According to r2SCAN with HSE06 band edges, CoSi2/BP(001) (remark: this method failed a lab check: a barrier's change between two contacts on one III–V crystal; this method failed a lab check: a barrier's change between two nitrides or other such compounds on Si or Ge) has a ΦBn of 1.05 eV and a ΦBp of 0.90 eV.

According to r2SCAN+rVV10 with HSE06 band edges, the Al(111) (Fm-3m)/GaPO4(0001) (P3121) contact (remark: this method failed a lab check: a barrier's change between two metals on one substrate) has a ΦBn of 1.51 eV and a ΦBp of 5.20 eV.

According to r2SCAN+rVV10 with HSE06 band edges, the interface between CuAu(101) and SiC(10−10) (4H structure) has a ΦBn of 1.81 eV.

According to r2SCAN+rVV10 with HSE06 band edges, the AlB2(0001) (P6/mmm)/AlAsO4(0001) (P3121) contact (remark: this method failed a lab check: a barrier's change between two metals on one substrate) has a ΦBn of 0.98 eV and a ΦBp of 5.26 eV.

At the r2SCAN+rVV10 with HSE06 band edges level, P63/mmc Ti(10-11) on F-43m VFeSb(110) (remark: this method failed a lab check: a barrier's change between two metals on one substrate) shows a ΦBn of 0.59 eV and a ΦBp of 0.85 eV.

At the r2SCAN+rVV10 with HSE06 band edges level, the WC(10-10) (P-6m2)/MgMoO4(110) (C2/m) contact (remark: this method failed a lab check: a barrier's change between two metals on one substrate) shows a ΦBn of 2.67 eV and a ΦBp of 2.45 eV.

According to r2SCAN with hybrid band edges, a film of a-Si0.9Al0.1O1.95 on GaN (remark: a learned potential made the glass; this method failed a lab check: barrier for electrons) has a conduction band offset (CBO, barrier for electrons) of 4.365 eV.

At the r2SCAN with HSE06 band edges level, Cu/GaP(001) (remark: this method failed a lab check: a barrier's change between two contacts on one III–V crystal; this method failed a lab check: a barrier's change between two nitrides or other such compounds on Si or Ge) shows a ΦBn of 1.19 eV and a ΦBp of 1.04 eV. Measurements on Cu on GaP find a Schottky barrier for electrons of 1.2 eV (298 K, chemically prepared surface, photoresponse).

According to r2SCAN+rVV10 with HSE06 band edges, the TiAl3(001) (I4/mmm)/BaCu2Se2(100) (Pnma) contact (remark: this method failed a lab check: a barrier's change between two metals on one substrate) has a ΦBn of 0.79 eV and a ΦBp of 0.90 eV.

At the r2SCAN+rVV10 with HSE06 band edges level, the Cu3Au(110) (Pm-3m)/RbHoSe2(10-14) (R-3m) contact (remark: this method failed a lab check: a barrier's change between two metals on one substrate; 4f levels left out) shows a ΦBn of 0.71 eV and a ΦBp of 1.85 eV.

According to r2SCAN+rVV10 with HSE06 band edges, the Ti(10-10)–monolayer WSSe (Se side down) interface (remark: this method failed a lab check: a barrier's change between two contacts, against spectra) has a ΦBn of 0.858 eV and a ΦBp of 1.072 eV.

According to r2SCAN+rVV10 with HSE06 band edges, Pnma Co2Si(101) on P-3m1 CaMg2As2(0001) (remark: this method failed a lab check: a barrier's change between two metals on one substrate) has a ΦBn of 0.54 eV and a ΦBp of 1.31 eV.

According to r2SCAN+rVV10 with HSE06 band edges, the Pt(111) (Fm-3m)/ZnTiO3(10-14) (R-3) contact (remark: this method failed a lab check: a barrier's change between two metals on one substrate) has a ΦBn of 1.85 eV and a ΦBp of 2.91 eV.

According to r2SCAN+rVV10 with HSE06 band edges, the Co(100) (Fm-3m)/BaO(100) (Fm-3m) contact (remark: this method failed a lab check: a barrier's change between two metals on one substrate) has a ΦBn of 0.77 eV and a ΦBp of 2.46 eV.

According to r2SCAN with HSE06 band edges, TaC on Si(001) (remark: this method failed its lab check) has a ΦBn of 0.39 eV and a ΦBp of 0.73 eV.

According to r2SCAN+rVV10 with HSE06 band edges, the interface between In(101) and NaCl(110) (rock salt type) has a ΦBn of 2.43 eV.